DFT results

Compound	Space group	Functional	Result
SnTlPS4	Pna21	HSEsol	conventional cell volume 687.4 Å³; number of atoms in the cell 28; volume per atom 24.55 Å³
Cs3SrB2O6	P-3m1	r²SCAN	cell volume (Z = 1) 232.9 Å³; volume per atom 19.41 Å³
Ta3TiC2P2	P3m1	HSE03+SOC	volume of the conventional unit cell (Z = 1) 104.7 Å³; volume per atom 13.09 Å³
Zn8AuSc3	R3m	r²SCAN	unit cell volume (hexagonal axes) 576.4 Å³; number of atoms in the cell 36
Tb2CoGa8	P4/mmm	r²SCAN	unit-cell volume (Z = 1) 194.8 Å³
Y3Ga5O4	C2	HSEsol	unit-cell volume 414.8 Å³; number of formula units Z 2; volume per atom 17.28 Å³
K2(PF6)F2	C2/m	r²SCAN	volume of the conventional unit cell 355.1 Å³; number of atoms in the cell 22
Ba3Sr2Ti5O15	C2/m	HSE	volume of the conventional unit cell 614.0 Å³; number of atoms in the cell 50
AlGa2In2As5	R3m	PET-OMAD-S (machine-learned potential)	unit cell volume (hexagonal axes) 749.0 Å³; number of formula units Z 3; volume per atom 24.97 Å³
PdTa2S6	C2/m	rev-vdW-DF2	unit-cell volume (Z = 2) 347.4 Å³
Be2ZnSe3	Fdd2	r²SCAN+rVV10	unit-cell volume (96 atoms) 1802 Å³
Bi2ZrRb2	Ibam	r²SCAN+rVV10	unit cell volume (20 atoms) 891.2 Å³
Ir2NiO5	Cm	r²SCAN+U	conventional cell volume 1651 Å³; number of formula units Z 20
Ni3Ta2Ge	P63/mmc	SevenNet-l3i5 (machine-learned potential)	volume of the conventional unit cell (12 atoms) 161.3 Å³; volume per atom 13.44 Å³
AlInO3	R-3	HSE	volume of the conventional unit cell (hexagonal axes, Z = 6) 313.5 Å³; volume per atom 10.45 Å³
C6H4BCl3N2Se	C2/m	rVV10	cell volume V (68 atoms) 954.8 Å³